DFT (r2SCAN) gives Cr2AlC MAX phase (P63/mmc) a volume of the conventional unit cell of 90.24 Å³ and a number of formula units Z of 2.